Calculated properties

| compound | space group | system | functional | remark | net magnetization [μB per atom] |
|---|---|---|---|---|---|
| SmNpO₄ | No. 166 | - | r2SCAN meta-GGA | 4f moments left out | 0.3 |
| Ti₃Rh₃Ga₂ | No. 160 | - | r2SCAN meta-GGA | - | 0.4 |
| KNaCaCuO2 | I-4m2 | - | r2SCAN meta-GGA | - | 0.0 |
| TlPuGeS₃ | No. 11 | - | r2SCAN+rVV10 | - | 0.0 |
| TiSnWO₇ | No. 2 | - | r2SCAN+rVV10 | - | 0.0 |
| Fe₂NiZnP | No. 123 | - | r2SCAN meta-GGA | not the ground state | 1.0 |
| HfFeBC | No. 129 | +4.5% biaxial strain in the (001) plane | DFT (PBEsol) | not the ground state | 0.3 |
| Ni₂Te₃O₈ | No. 15 | - | r2SCAN+U | - | 0.0 |
| Pb₂FeMoO₆ | No. 225 | on the lattice of Ba2FeMoO6 | mBEEF | - | 0.4 |
| VFeRh2 | I4/mmm | - | r2SCAN meta-GGA | - | 0.0 |
| Lu₂Hf₂O₇ pyrochlore | - | - | r2SCAN+rVV10 | - | 0.0 |
| Fe₂Ir | No. 63 | - | r2SCAN meta-GGA | - | 2.3 |
| Ir₂CoGa | No. 225 | - | r2SCAN meta-GGA | - | 0.7 |
| V₁₂IrSn₃ | No. 47 | - | r2SCAN meta-GGA | - | 0.0 |
| Tl2CeP2S7 | P21/c | - | r2SCAN+rVV10 | - | 0.1 |
| Mg₂MoInO₆ | No. 146 | -1% biaxial strain in the (0001) plane | HSE06 hybrid DFT | - | 0.1 |